LaRh2Si2 [Fmmm] by PBEsol+DMFT → electronic specific-heat coefficient γ 7.245 mJ/(mol K²)
Co3Ir2 [C2/m] by r²SCAN → S_vib(50 K) 13.5 J/(mol K), S_vib(100 K) 53.5 J/(mol K), S_vib(200 K) 121.5 J/(mol K), S_vib(298 K) 167.5 J/(mol K), S_vib(600 K) 252.5 J/(mol K), S_vib(1000 K) 315.5 J/(mol K)
Pt3GeSi2 [P21/m] by r²SCAN → ΔE_hull 84 meV atom⁻¹, E_coh 5.58 eV/atom, N(EF) 0.26 per eV per atom, unrenormalised electronic heat capacity coefficient 3.72 mJ/(mol K²), mass density 12.78 g/cm³, formation enthalpy with spin-orbit coupling -0.513 eV/atom
Ru5Pt4 [I4/mmm], +1% [110] uniaxial strain by PBEsol+DMFT → electronic specific-heat coefficient γ 21.726 mJ/(mol K²)
Cs2Pb2O3 [I213] by r²SCAN+rVV10 → S_vib(50 K) 51.8 J/(mol K), S_vib(100 K) 119.0 J/(mol K), S_vib(200 K) 211.4 J/(mol K), S_vib(298 K) 273.0 J/(mol K), S_vib(600 K) 389.2 J/(mol K), S_vib(1000 K) 476.7 J/(mol K)
YPt2B [P6222] by r²SCAN → mass-specific heat capacity at 300 K 0.181 J/(g K), electronic part of the specific heat 0.4 J/(mol K)
Hf2Mn3Ga [R-3m], at 5 GPa by PBEsol+DMFT → electronic specific-heat coefficient γ 21.264 mJ/(mol K²)
TmCoC2 [Amm2] by r²SCAN → ΔE_hull 0.0 meV atom⁻¹, N(EF) 0.36 per eV per atom, unrenormalised electronic heat capacity coefficient 3.36 mJ/(mol K²), mass density 9.16 g/cm³
Lu5Rh3 [P63/mcm] by r²SCAN → ΔE_hull 26 meV atom⁻¹, E_coh 5.54 eV/atom, N(EF) 0.60 per eV per atom, unrenormalised electronic heat capacity coefficient 11.28 mJ/(mol K²), mass density 11.43 g/cm³
Nb6RhPd [I4/mmm] by r²SCAN → ΔE_hull 83 meV atom⁻¹, E_coh 6.19 eV/atom, N(EF) 1.04 per eV per atom, unrenormalised electronic heat capacity coefficient 19.60 mJ/(mol K²), mass density 9.30 g/cm³
(110)-oriented MgRuIrSn surface [F-43m], slab thickness = 4.4 Å by PBEsol+DMFT → electronic specific-heat coefficient γ 11.040 mJ/(mol K²)
SnVO2 [R-3m] by r²SCAN → ΔE_hull 133 meV atom⁻¹, E_coh 5.29 eV/atom, N(EF) 0.19 per eV per atom, unrenormalised electronic heat capacity coefficient 1.84 mJ/(mol K²), mass density 6.19 g/cm³, formation enthalpy with spin-orbit coupling -1.874 eV/atom
Co2PtNi [Pmma], under an applied pressure of 2 GPa by PBEsol+DMFT → electronic specific-heat coefficient γ 64.68 mJ/(mol K²)
Ti5C4 [I4/m] by PBEsol+DMFT → electronic specific-heat coefficient γ 6.201 mJ/(mol K²)
Pt3Au2Ga8 [Cmmm] by r²SCAN → ΔE_hull 105 meV atom⁻¹, E_coh 3.98 eV/atom, N(EF) 0.30 per eV per atom, unrenormalised electronic heat capacity coefficient 9.2 mJ/(mol K²), mass density 11.28 g/cm³, formation enthalpy with spin-orbit coupling -0.394 eV/atom
lithium strontium phosphate (LiSrPO4) [P61] by a learned potential, quasi-harmonic to first order, at constant pressure, without any electrons' part, on a structure that the potential relaxed and DFT didn't → Cp at 300 K (MLIP) 119.7 J/(mol K)
Ru3Rh13 [Amm2] by r²SCAN → ΔE_hull 19 meV atom⁻¹, E_coh 5.59 eV/atom, N(EF) 1.14 per eV per atom, unrenormalised electronic heat capacity coefficient 42.9 mJ/(mol K²), mass density 12.46 g/cm³
Ni2PtAl3 [P4/mmm] by r²SCAN → ΔE_hull 48 meV atom⁻¹, E_coh 5.07 eV/atom, N(EF) 0.36 per eV per atom, unrenormalised electronic heat capacity coefficient 5.04 mJ/(mol K²), mass density 8.62 g/cm³, formation enthalpy with spin-orbit coupling -0.761 eV/atom
LiVO2(TeO3) [P212121] by r²SCAN → S_vib(50 K) 12.0 J/(mol K), S_vib(100 K) 41.6 J/(mol K), S_vib(200 K) 104.8 J/(mol K), S_vib(298 K) 158.4 J/(mol K), S_vib(600 K) 275.2 J/(mol K), S_vib(1000 K) 371.2 J/(mol K)
Mn2CrAl [P4/mmm] by r²SCAN → ΔE_hull 46 meV atom⁻¹, E_coh 3.51 eV/atom, N(EF) 0.72 per eV per atom, unrenormalised electronic heat capacity coefficient 6.76 mJ/(mol K²), mass density 5.48 g/cm³
ilmenite-type magnesium metagermanate (MgGeO3) by r²SCAN, harmonic, at constant volume → constant-volume heat capacity at 298 K (r2SCAN, harmonic approximation) 87.5 J/(mol K)
MgBeSi2As4 [I-4] by r²SCAN → molar heat capacity at constant volume at 50 K 38.4 J/(mol K), molar heat capacity at constant volume at 100 K 86.4 J/(mol K), molar heat capacity at constant volume at 200 K 146.4 J/(mol K), molar heat capacity at constant volume at 298 K 171.2 J/(mol K), molar heat capacity at constant volume at 600 K 192.0 J/(mol K), molar heat capacity at constant volume at 1000 K 196.8 J/(mol K)
non-crystalline 33.1La2O3·24.4Ta2O5·42.5GeO2 by r²SCAN+rVV10 (remark: a learned potential made the glass) → vibrational entropy at 300 K 2.66 k_B per atom, energy of zero-point motion 65.9 meV atom⁻¹
Ta4N5 [I4/m], temperature: 300 by self-consistent phonons (a learned potential corrected by r²SCAN, on DFT's structure as the potential relaxed it when warm) → S_vib (300 K, SCPH, r2SCAN-corrected MLIP) 181.8 J/(mol K), dynamical stabilization temperature (SCPH, r2SCAN-corrected potential) 0.0 K, SCPH anharmonicity σ at T = 300 K excluding zero-point fluctuations (interatomic potential corrected to the r2SCAN level) 0.16
CuCdCl4·4H2O [P-1] by r²SCAN+rVV10 → S_vib(50 K) 45 J/(mol K), S_vib(100 K) 122 J/(mol K), S_vib(200 K) 257 J/(mol K), S_vib(298 K) 360 J/(mol K), S_vib(600 K) 574 J/(mol K), S_vib(1000 K) 754 J/(mol K)
V2Ni9Si [P4/mmm] by r²SCAN → ΔE_hull 35 meV atom⁻¹, E_coh 4.92 eV/atom, N(EF) 0.82 per eV per atom, unrenormalised electronic heat capacity coefficient 23.3 mJ/(mol K²), mass density 8.47 g/cm³
Na6AgF12 [P-1] by r²SCAN, harmonic → r²SCAN-calculated S_vib at 298 K 545 J/(mol K), frequency of the most unstable phonon mode from r2SCAN (negative, or 0 if all modes are stable) 0 cm^-1, centre of gravity of the r²SCAN vibrational density of states 221 cm^-1, vibrational zero-point energy at the r²SCAN level 41.2 meV atom⁻¹, highest r2SCAN phonon frequency 613 cm^-1, ω_upper/ω_lower of the lowest phonon gap (r2SCAN, 1 if none) 1.04
(100)-oriented Hf2Ni2Zn3 surface [C2/m], slab thickness = 4.1 Å by PBEsol+DMFT → electronic specific-heat coefficient γ 16.226 mJ/(mol K²)
VRh4Zn2Ge [P4/mmm] by r²SCAN → ΔE_hull 27 meV atom⁻¹, E_coh 4.68 eV/atom, N(EF) 0.28 per eV per atom, unrenormalised electronic heat capacity coefficient 5.36 mJ/(mol K²), mass density 10.27 g/cm³
PbMoSe4 [P-1] by PBEsol+DMFT → electronic specific-heat coefficient γ 0.948 mJ/(mol K²)
beta-dimolybdenum nitride (Mo2N), [110] axis strained by +2.4%, remaining dimensions unchanged by PBEsol+DMFT → electronic specific-heat coefficient γ 6.369 mJ/(mol K²)
SrAgZnGa2 [I-4m2] by r²SCAN → ΔE_hull 22 meV atom⁻¹, E_coh 2.73 eV/atom, N(EF) 0.44 per eV per atom, unrenormalised electronic heat capacity coefficient 5.15 mJ/(mol K²), mass density 6.32 g/cm³